Calculated properties

At the r2SCAN meta-GGA level, Ba4Ir3TaO12 (space group R-3m) (absolute temperature 600 K) shows a frequency at which the normalised accumulated lattice thermal conductivity reaches 50% of 59 cm⁻¹ and a frequency at which the normalised accumulated lattice thermal conductivity reaches 90% of 266 cm⁻¹.
At the r2SCAN meta-GGA level, Al2CO (aluminum monoxycarbide) (space group I-42d) (absolute temperature 600 K) shows a frequency at which the normalised accumulated lattice thermal conductivity reaches 50% of 172 cm⁻¹ and a frequency at which the normalised accumulated lattice thermal conductivity reaches 90% of 348 cm⁻¹.
At the r2SCAN+rVV10 level, Ba2SiTe2Se2 (space group P2_1/m) (absolute temperature 300 K) shows a frequency at which the normalised accumulated lattice thermal conductivity reaches 50% of 29 cm⁻¹ and a frequency at which the normalised accumulated lattice thermal conductivity reaches 90% of 88 cm⁻¹.
According to r2SCAN+rVV10, GeSbP (space group Pm) (at 600 K) has a frequency at which the normalised accumulated lattice thermal conductivity reaches 50% of 46 cm⁻¹ and a frequency at which the normalised accumulated lattice thermal conductivity reaches 90% of 121 cm⁻¹.